First-principles data

DFT-r2SCAN run on PbSb2O6-type SrSb2O6 (space group P-31m) finished: cell volume V (9 atoms) = 131.0 Å³
optB86b-vdW run on tetragonal OSeZr (space group P4/nmm) finished: cell volume V (Z = 2) = 89.52 Å³, volume per atom = 14.92 Å³
SevenNet-l3i5 (machine-learned potential) run on monoclinic GePt₂Si (space group P2₁/m) finished: cell volume V (8 atoms) = 130.2 Å³
r2SCAN+rVV10 run on monoclinic Al₂HfSe₅ (space group C2/m) finished: cell volume V (Z = 4) = 838.4 Å³
optPBE-vdW run on orthorhombic F₆NO₂Pt (space group Cmmm) finished: cell volume V = 265.3 Å³, number of formula units Z = 2, volume per atom = 13.26 Å³
DFT (LDA) run on trigonal Cd₅HgSe₆ (space group P3̄m1) finished: cell volume V (Z = 1) = 263.9 Å³
r2SCAN+D3(BJ) run on Pt5Sn (space group P-62m) finished: cell volume V (Z = 1) = 94.57 Å³
PET-OMATPES (a learned potential that was trained on r2SCAN), at its own relaxed structure and not DFT's run on orthorhombic CKN (space group Pmmn) finished: cell volume V = 135.9 Å³, number of atoms in the cell = 6